Calculated properties

Calculations on VBO₄ (R-3, No. 148) with r2SCAN yield a volume per atom of 19.7 A^3/atom.
With PBEsol, we obtain for YSn₃Sb₄ (Pm-3m, No. 221) a volume per atom of 28.9 A^3/atom.